Simulation summary

With HSE06+D3(BJ), we obtain for a nanosheet of monoclinic Ga4S3Te3 (#8) (1-layer-thick film) a density of states within about 0.2 eV of the Fermi energy of 0.132 states/eV per atom.

Calculations on rhombohedral hafnium silicide Hf5Si (#155) (constrained to the Ti5Si lattice) with rMS-RPBEl yield a density of states within about 0.2 eV of the Fermi energy of 0.677 states/eV per atom.

With LDA, we obtain for cubic ZrCoNiSn intermetallic (#216) a density of states within about 0.2 eV of the Fermi energy of 0.964 states/eV per atom and a mean magnitude of the group velocity on the Fermi surface of 2.371 10⁵ m/s.

Calculations on RuAu3 (Pm-3m) (on the lattice of RuPt3) with r2SCAN yield a density of states within about 0.2 eV of the Fermi energy of 1.167 states/eV per atom, a mean magnitude of the group velocity on the Fermi surface of 2.879 10⁵ m/s, a direction-averaged Drude plasma frequency of 4.649 eV and a (ρλ)_avg over directions of 8.766 10⁻¹⁶ Ω m².

Calculations on Mg2ZnAl (P63/mmc) with HSEsol (remark: doubtful) yield a density of states within about 0.2 eV of the Fermi energy of 0.265 states/eV per atom.

Calculations on the (11-20) surface of TaMoN (R3m) (4.4 Å film) with rev-vdW-DF2 yield a density of states within about 0.2 eV of the Fermi energy of 0.565 states/eV per atom.

With HSE06, we obtain for tetragonal TiCr5Ga2 intermetallic (#115) a density of states within about 0.2 eV of the Fermi energy of 0.349 states/eV per atom.

With r2SCAN+rVV10, we obtain for trigonal Ta2CN (#156) (biaxially strained by -3% in the (0001) plane, cell otherwise fixed) a density of states within about 0.2 eV of the Fermi energy of 0.508 states/eV per atom, a mean magnitude of the group velocity on the Fermi surface of 4.017 10⁵ m/s, a strain-induced change in total energy of 39.05 meV/atom and a mean in-plane stress (negative in compression) of -16.37 GPa.

With LDA (VWN), we obtain for tetragonal Nb5Mo intermetallic (#123) a density of states within about 0.2 eV of the Fermi energy of 1.187 states/eV per atom.

Calculations on Sr2LuWO6 (C2/m) (+2.25% shear strain between [100] and [010]) with optB88-vdW yield a density of states within about 0.2 eV of the Fermi energy of 0.364 states/eV per atom, a strain-induced change in total energy of 0.906 meV/atom and a shear stress τ of 0.913 GPa.

Calculations on hexagonal BaCd5 intermetallic (#191) with LDA (remark: doubtful) yield a density of states within about 0.2 eV of the Fermi energy of 0.402 states/eV per atom.

With SCAN+rVV10, we obtain for hexagonal Ta3Ru3GeSi2 (#189) a density of states within about 0.2 eV of the Fermi energy of 0.580 states/eV per atom.

Calculations on orthorhombic platinum iridium germanide PtIrGe2 (#26) with HSE06 yield a density of states within about 0.2 eV of the Fermi energy of 0.113 states/eV per atom.

With HSE12s+SOC, we obtain for orthorhombic HfCoZn intermetallic (#63) a density of states within about 0.2 eV of the Fermi energy of 0.480 states/eV per atom.

With AM05, we obtain for cubic GaGeBi2 (#225) (remark: doubtful) a density of states within about 0.2 eV of the Fermi energy of 0.596 states/eV per atom and a mean magnitude of the group velocity on the Fermi surface of 9.922 10⁵ m/s.

Calculations on cubic TiMn2Ga intermetallic (#225) ((001) in-plane biaxial strain of +1.2%) with PBEsol (remark: doubtful) yield a density of states within about 0.2 eV of the Fermi energy of 0.554 states/eV per atom, a mean magnitude of the group velocity on the Fermi surface of 1.893 10⁵ m/s, a spin polarisation in the vicinity of the Fermi level of -83.98 %, a maximum local spin moment of 1.781 Bohr magnetons, a strain-induced change in total energy of 2.827 meV/atom and a mean in-plane stress (negative in compression) of 3.068 GPa.

Calculations on La2TiAlSe6 (Fm-3m) with AM05 yield a density of states within about 0.2 eV of the Fermi energy of 0.656 states/eV per atom.

Calculations on orthorhombic scandium nickel germanide Sc2Ni2Ge (#71) with LDA yield a density of states within about 0.2 eV of the Fermi energy of 0.711 states/eV per atom.

Calculations on hexagonal Pd3Ga intermetallic (#194) with LDA yield a density of states within about 0.2 eV of the Fermi energy of 0.899 states/eV per atom.

With AM05, we obtain for tetragonal lanthanum silver silicide LaAgSi (#109) a density of states within about 0.2 eV of the Fermi energy of 0.815 states/eV per atom.

With PBEsol, we obtain for Sc3Zn2Cd (P4/mmm) a density of states within about 0.2 eV of the Fermi energy of 0.977 states/eV per atom, a polycrystalline shear modulus in the Voigt-Reuss-Hill approximation of 44.69 GPa, an E_VRH of 113.1 GPa, an elastic constant C11 of 115.8 GPa, an elastic constant C12 of 58.09 GPa and an elastic constant C13 of 67.63 GPa.

Calculations on cubic silver cobalt phosphide AgCoP (#216) (constrained to the RhCoP lattice) with rev-vdW-DF2 yield a density of states within about 0.2 eV of the Fermi energy of 0.848 states/eV per atom, a mean magnitude of the group velocity on the Fermi surface of 4.264 10⁵ m/s and a maximum local spin moment of 0.000 Bohr magnetons.

Calculations on rhombohedral VMo6 intermetallic (#166) with LDA yield a density of states within about 0.2 eV of the Fermi energy of 0.534 states/eV per atom.

With LDA, we obtain for tetragonal HfAgGa2 intermetallic (#123) a density of states within about 0.2 eV of the Fermi energy of 0.314 states/eV per atom.